Calculated properties

[r2SCAN] ordered Rb0.5K0.5BH4 in R-3m: single-axis rms displacement u_rms (Rb, 298 K) = 0.162 Å, single-axis rms displacement u_rms (K, 298 K) = 0.162 Å, single-axis rms displacement u_rms (B, 298 K) = 0.160 Å, single-axis rms displacement u_rms (H, 298 K) = 0.222 Å
[r2SCAN+U] MnAlCrO4 in Imma, at 600 K: cubic force at classical thermal amplitudes (% of harmonic) = 20, percent 4-phonon contribution to τ⁻¹ of heat-carrying phonons = 7, percentage of lattice thermal conductivity from wave-like tunnelling = 6
[r2SCAN+U+rVV10] FeBAs2O6 in C2/c, 300 K: cutoff frequency for 50% of the phonon heat transport in 100 nm grains = 66 cm-1, cutoff frequency for 90% of the phonon heat transport in 100 nm grains = 250 cm-1
[r2SCAN] Ta2Ga in I4/mcm: average QTAIM charge of Ta = 0.59 e, average QTAIM charge of Ga = -1.19 e
[r2SCAN] Y3Pt2 in P-3m1: interband ε2 at 3 eV = 6.6, interband ε2 at 5 eV = 11
[r2SCAN] ScRhCuZn in I-4m2: stiffness matrix element C11 = 170 GPa, stiffness matrix element C12 = 119 GPa, stiffness matrix element C13 = 124 GPa, stiffness matrix element C33 = 175 GPa, stiffness matrix element C44 = 69.3 GPa, stiffness matrix element C66 = 86.6 GPa
[HSE06] Li3CrPu2S6 in C2/m: calculated minimum direct band gap = 1.76 eV
[r2SCAN] Ca2WN3 in P-1: square root of the a-axis mean-square displacement of N at 298 K = 0.110 Å, rms displacement of N along the b axis at 298 K = 0.096 Å, √⟨u_c²⟩ of N at 298 K = 0.105 Å